Calculated properties

With PET-OMat-S (machine-learned potential), we obtain for GaAl2BSb4 in R3m, no. 160 a unit cell volume (hexagonal axes) of 653.2 Å³, a number of atoms in the cell of 24 and a volume per atom of 27.22 Å³.